{"compound": "Ca1 Rh1 Si1", "space_group": "P4/nmm", "method": "PBEsol", "volume of the conventional unit cell (6 atoms) [Å³]": 114.8}
{"compound": "L12 Ni3Fe", "method": "PBE", "unit cell volume [Å³]": 45.12, "number of formula units Z": 1, "volume per atom [Å³]": 11.28}
{"compound": "SnTe", "space_group": "P63/mmc", "method": "SevenNet-0 (machine-learned potential)", "unit cell volume (4 atoms) [Å³]": 133.5, "volume per atom [Å³]": 33.37}
{"compound": "Ge1 Hf1 Mg2 O6", "space_group": "R3", "method": "SCAN", "unit cell volume (hexagonal axes) [Å³]": 311.7, "number of atoms in the cell": 30}
{"compound": "CoAgCuAl5", "space_group": "P3m1", "method": "r2SCAN", "unit cell volume [Å³]": 118.3, "number of atoms in the cell": 8}
{"compound": "BaMgCu2", "space_group": "P63/mmc", "method": "r2SCAN", "cell volume V (Z = 2) [Å³]": 199.2}
{"compound": "ordered W0.25Mo0.75Se0.5Te1.5", "space_group": "Cm", "method": "rev-vdW-DF2", "conventional cell volume [Å³]": 582.6, "number of atoms in the cell": 24, "volume per atom [Å³]": 24.27}
{"compound": "F1 Ge1 H5 Rb2", "space_group": "I4mm", "method": "PBEsol", "volume of the conventional unit cell (Z = 2) [Å³]": 274.3}
{"compound": "Zr2AlC MAX phase", "method": "HSE06", "unit cell volume (8 atoms) [Å³]": 137.8, "volume per atom [Å³]": 17.23}
{"compound": "Mg1 S2", "space_group": "R-3m", "method": "r2SCAN", "cell volume V (hexagonal axes, 9 atoms) [Å³]": 183.5, "volume per atom [Å³]": 20.39}
{"compound": "Hf1 N2 Zn1", "space_group": "P3m1", "method": "PET-OMAD-S (machine-learned potential)", "unit cell volume [Å³]": 47.36, "number of atoms in the cell": 4}
{"compound": "Ag1 I4 V1", "space_group": "C2/m", "method": "r²SCAN+U+rVV10", "volume of the unit cell (Z = 2) [Å³]": 393.5, "volume per atom [Å³]": 32.79}
{"compound": "Al1 B2 N4 Y1", "space_group": "P3m1", "method": "rev-vdW-DF2", "unit cell volume [Å³]": 75.24, "number of formula units Z": 1}
{"compound": "Dy3 N1 Se3", "space_group": "Pnma", "method": "r²SCAN+rVV10", "unit cell volume (28 atoms) [Å³]": 639.5}
{"compound": "NbRhNi2", "space_group": "P4/mmm", "method": "MACE-MPA-0 (machine-learned potential)", "unit-cell volume (Z = 1) [Å³]": 53.47}
{"compound": "Pd5AuIn4", "space_group": "P4/mmm", "method": "MACE-MPA-0 (machine-learned potential)", "conventional cell volume (Z = 1) [Å³]": 176.6}